First-principles data

[r2SCAN+rVV10] Y3InS in Cmcm: shear modulus = 41.5 GPa, Young's modulus = 104 GPa, Poisson's coefficient ν = 0.26, ρ_calc = 5.24 g/cc, modulus of hydrostatic compression = 70.3 GPa, elastic anisotropy (universal index) = 0.56
[DFT-r2SCAN] Sc6Mg2ON in Fm-3m: shear modulus = 71.2 GPa, Young's modulus = 170 GPa, Poisson's coefficient ν = 0.19, ρ_calc = 3.18 g/cc, modulus of hydrostatic compression = 92.8 GPa, elastic anisotropy (universal index) = 0.21
[DFT-r2SCAN] LiAlSi2C3 in Cmc2_1: shear modulus = 165 GPa, Young's modulus = 381 GPa
[DFT-r2SCAN] GaSiO3 in P21: shear modulus = 34 GPa, Young's modulus = 80 GPa
[DFT-r2SCAN] SrMg2InSn in I4mm: shear modulus = 29.6 GPa, Young's modulus = 71.8 GPa, Poisson's coefficient ν = 0.21, ρ_calc = 4.40 g/cc, modulus of hydrostatic compression = 41.4 GPa, elastic anisotropy (universal index) = 0.11
[r2SCAN+rVV10] Hg4CdSe5 in P3m1: shear modulus = 12.4 GPa, Young's modulus = 34.5 GPa, Poisson's coefficient ν = 0.39, ρ_calc = 7.52 g/cc, modulus of hydrostatic compression = 53.1 GPa, elastic anisotropy (universal index) = 0.36
[DFT-r2SCAN] YMg4S5 in I4/mmm: shear modulus = 44.5 GPa, Young's modulus = 112 GPa, Poisson's coefficient ν = 0.26, ρ_calc = 3.09 g/cc, modulus of hydrostatic compression = 79.2 GPa, elastic anisotropy (universal index) = 0.78
[DFT-r2SCAN] Ba3ZnO4 in Cmm2: shear modulus = 29 GPa, Young's modulus = 77 GPa